Computed values

r²SCAN+D3 gives melt-quenched amorphous Te-Ge-Se-Sb (17 at.% Ge, 16.4 at.% Se and 5 at.% Sb, balance Te) (remark: a learned potential made the glass) a ΔE_form of 0.013 eV per atom.